Calculated properties

1. Y4AsP2 (C2/c): PBEsol, harmonic lowest Γ-point optical phonon frequency (PBEsol, negative if imaginary) 86 cm⁻¹, PBEsol maximum zone-center phonon frequency without the nonanalytic term 313 cm⁻¹, minimum phonon wavenumber over wave vectors that double the unit cell (DFT-PBEsol, negative when imaginary) 51 cm⁻¹, largest imaginary phonon frequency from PBEsol (shown as negative, 0 if none) 0 cm⁻¹, maximum phonon frequency (PBEsol) 313 cm⁻¹, average phonon wavenumber in GGA-PBEsol 184 cm⁻¹